First-principles data

| Crystal | Symmetry | Theory | Result |
|---|---|---|---|
| Pt2Al | Cmc21 | r2SCAN+rVV10 | unit cell volume (Z = 4) 180.4 Å³; volume per atom 15.04 Å³ |
| HfSiO4 | F222 | DFT (PBE) | unit cell volume 908.8 Å³; number of formula units Z 8 |
| V2Ti2N3 | No. 12 | SOGGA | unit cell volume 138.8 Å³; number of atoms in the cell 14 |
| In2Ga3AlAsP5 | P1 | DFT (PBE) | unit cell volume (Z = 1) 276.2 Å³ |
| TiSiC2 | No. 6 | DFT (PBE) | unit cell volume 236.5 Å³; number of atoms in the cell 20 |
| zirconium monotelluride (ZrTe) | No. 216 | DFT (PBEsol) | unit cell volume (Z = 4) 263.8 Å³ |
| Sc2Br3Cl3 | P31m | r2SCAN+D4 | unit cell volume 229.2 Å³; number of formula units Z 1; volume per atom 28.65 Å³ |
| ZrMo2Se2Te4 | P3m1 | rVV10 | unit cell volume 242.6 Å³; number of formula units Z 1 |